DFT results

compound  functional  cell volume per atom [Å³/atom]
half-Heusler ZrCoAs  r2SCAN meta-GGA  16.3